DFT results

r2SCAN predicts that Au3InSb (Cmcm) has an energy above hull of 40 meV/atom, a cohesive energy of 3.14 eV/atom, a states at Fermi level of 0.28 per eV per atom, an unenhanced Sommerfeld coefficient of 3.30 mJ/(mol K²), a density of 11.57 g/cm³ and a formation energy with spin-orbit coupling of -0.092 eV/atom.
r2SCAN gives NbZn12 (I4/mmm) an energy above hull of 43 meV/atom, a cohesive energy of 1.88 eV/atom, a states at Fermi level of 0.23 per eV per atom, an unenhanced Sommerfeld coefficient of 7.0 mJ/(mol K²) and a density of 7.89 g/cm³.
r2SCAN gives LaRu2B2 (Fddd) an energy above hull of 0.0 meV/atom, a cohesive energy of 6.37 eV/atom, a states at Fermi level of 0.38 per eV per atom, an unenhanced Sommerfeld coefficient of 4.45 mJ/(mol K²) and a density of 7.97 g/cm³.
r2SCAN gives Y2Au3ZnAl4 (P-4m2) an energy above hull of 0.0 meV/atom, a cohesive energy of 4.16 eV/atom, a states at Fermi level of 0.38 per eV per atom, an unenhanced Sommerfeld coefficient of 8.9 mJ/(mol K²), a density of 8.15 g/cm³ and a formation energy with spin-orbit coupling of -0.755 eV/atom.